{"formula": "TiTaCr", "sg": "Imma", "xc": "the RPA on formation and cohesion (on r2SCAN's orbitals)", "RPA cohesive energy [eV per atom]": 5.39}